ordered ZrTiSi$_{0.75}$Ge$_{0.25}$ (I4mm, tetragonal)
functional: r2SCAN+D3(BJ)
unit cell volume: 418.7 Å³
number of atoms in the cell: 24